Calculated properties

Heusler TbAg2In | r2SCAN | energy above hull: 0.0 meV/atom | states at Fermi level: 0.33 per eV per atom | unenhanced Sommerfeld coefficient: 3.08 mJ/(mol K²) | density: 9.68 g/cm³
La2NiPt3As4 (space group P-4m2) | r2SCAN | energy above hull: 75 meV/atom | cohesive energy: 5.09 eV/atom | states at Fermi level: 0.29 per eV per atom | unenhanced Sommerfeld coefficient: 6.8 mJ/(mol K²) | density: 10.53 g/cm³ | formation energy with spin-orbit coupling: -0.977 eV/atom
Sr3Zn2Ga3 (space group Cmcm) | r2SCAN | energy above hull: 28 meV/atom | cohesive energy: 2.52 eV/atom | states at Fermi level: 0.60 per eV per atom | unenhanced Sommerfeld coefficient: 11.28 mJ/(mol K²) | density: 4.93 g/cm³
Mg6Bi2N (space group Fm-3m) | r2SCAN | energy above hull: 82 meV/atom | cohesive energy: 2.54 eV/atom | states at Fermi level: 0.26 per eV per atom | unenhanced Sommerfeld coefficient: 5.49 mJ/(mol K²) | density: 5.21 g/cm³ | formation energy with spin-orbit coupling: -0.339 eV/atom
BaCuAmSe3 (space group Cmcm) | r²SCAN+rVV10 | energy above hull: 0.0 meV/atom | cohesive energy: 4.53 eV/atom | states at Fermi level: 0.46 per eV per atom | unenhanced Sommerfeld coefficient: 6.54 mJ/(mol K²) | density: 7.18 g/cm³ | formation energy with spin-orbit coupling: -1.693 eV/atom
TiVB3 (space group Cmcm) | r2SCAN | energy above hull: 21 meV/atom | cohesive energy: 6.60 eV/atom | states at Fermi level: 0.15 per eV per atom | unenhanced Sommerfeld coefficient: 1.80 mJ/(mol K²) | density: 5.02 g/cm³
Cu3ReBr2F6 (space group C2/m) | r2SCAN | energy above hull: 46 meV/atom | cohesive energy: 3.75 eV/atom | states at Fermi level: 0.35 per eV per atom | unenhanced Sommerfeld coefficient: 10.0 mJ/(mol K²) | density: 5.13 g/cm³ | formation energy with spin-orbit coupling: -1.482 eV/atom
Na2Sr6Rh (space group Fm-3m) | r2SCAN | energy above hull: 10 meV/atom | cohesive energy: 2.15 eV/atom | states at Fermi level: 0.62 per eV per atom | unenhanced Sommerfeld coefficient: 13.23 mJ/(mol K²) | density: 2.63 g/cm³